According to r2SCAN meta-GGA, BTh [Cmcm, No. 63] has a magnetic moment of 0.00 μB/formula unit.